DFT results

rhombohedral YSbSe3 in No. 148, 121Sb nuclear gamma resonance (NGR) spectrum | r2SCAN+rVV10 | Sb Mössbauer isomer shift with respect to InSb: -8.06 mm/s | eQV_zz(Sb): 0.33 mm/s | electric field gradient V_zz at Sb: -0.76 ×10²¹ V/m² | antimony electric field gradient (EFG) asymmetry parameter: 0.00
Zr2ZnSb in P21/m, 121Sb Mössbauer spectrum | r²SCAN | Sb Mössbauer isomer shift with respect to InSb: 2.19 mm/s | eQV_zz(Sb): 2.28 mm/s | electric field gradient V_zz at Sb: -5.21 ×10²¹ V/m² | antimony electric field gradient (EFG) asymmetry parameter: 0.39
SbTe3O8 in Ia-3, 121Sb Mössbauer spectrum | r²SCAN | Sb Mössbauer isomer shift with respect to InSb: -1.71 mm/s | eQV_zz(Sb): 0.95 mm/s | electric field gradient V_zz at Sb: -2.18 ×10²¹ V/m² | antimony electric field gradient (EFG) asymmetry parameter: 0.00
monoclinic Sr2Sb2O2Se3 in No. 12, 121Sb nuclear gamma resonance (NGR) spectrum | r²SCAN | Sb Mössbauer isomer shift with respect to InSb: -5.38 mm/s | eQV_zz(Sb): 9.77 mm/s | electric field gradient V_zz at Sb: -22.3 ×10²¹ V/m² | antimony electric field gradient (EFG) asymmetry parameter: 0.07